Simulation summary

At the Boltzmann equation in the hybrid HSE06 level, PbCoSiO4 in P63 (temperature: 300) shows a mode-averaged relative phonon linewidth ⟨Γ/ω⟩ (HSE06 + BTE, 300 K) of 4.65 % and a proportion of lattice thermal conductivity due to interband phonon tunnelling at 300 K (Boltzmann transport, HSE06) of 40.87 %.

At the Boltzmann equation in the hybrid HSE06 level, Cs2I4O11 in P1, #1 (temperature: 300) shows a mode-averaged relative phonon linewidth ⟨Γ/ω⟩ (HSE06 + BTE, 300 K) of 8.91 %.